- CaHfZn2 [P4/mmm]: r²SCAN Ca-3d N(E_F) per eV per Ca atom 0.39, Hf-5d N(E_F) per eV per Hf atom 0.64, Zn-3d N(E_F) per eV per Zn atom 0.009
- AgAl5Se8 [P-42m]: r2SCAN+rVV10 C11 67.9 GPa, C12 44.3 GPa, C13 27.8 GPa, C33 49.8 GPa, C44 17.6 GPa, C66 42.4 GPa